Computed values

LiScPdNi in F-43m | PET-OMat-S (machine-learned potential) | cell volume V 240.1 Å³ | number of atoms in the cell 16
Ir4P4Se3Te in R3 | mBEEF | cell volume V (hexagonal axes, 36 atoms) 595.5 Å³
AuPd2Zn in P4/mmm | DFT-r2SCAN | cell volume V 60.97 Å³ | number of formula units Z 1
Cd3Se4Zn in Pm | Stillinger-Weber (force field) | cell volume V 211.0 Å³ | number of formula units Z 1 | volume per atom 26.38 Å³